Crystal & Symmetry & Theory & Result \\
\hline
Na3Ni2FeO6 & C2/m, #12 & r2SCAN+U & hole effective mass along the b axis 3.7 m_0; hole effective mass m_h* at 10° from [100] 10 m_0; m_h at 10° to the (001) plane normal 39 m_0 \\
TlLaCu2F8 & I422, #97 & DFT-r2SCAN & effective hole mass parallel to the ab plane 11 m_0; hole eff. mass (c direction) 4.5 m_0 \\
CaLaMnNbO6 & Pc & r2SCAN+U & hole effective mass m_h* at 6° from [100] 4.0 m_0; m_h at 6° to the (001) plane normal 5.9 m_0; hole effective mass along the b axis 11 m_0 \\
RbKCrO4 & P2_1/m, #11 & DFT-r2SCAN & hole effective mass along a 3.4 m_0; hole effective mass along the b axis 4.0 m_0 \\